Computed values

r²SCAN run on Ca2Cd3GeP2 (P63/mmc) finished: calculated density = 4.93 g cm⁻³, cohesive energy Ec = 2.88 eV/atom, total density of states (TDOS) at EF = 0.034 per eV per atom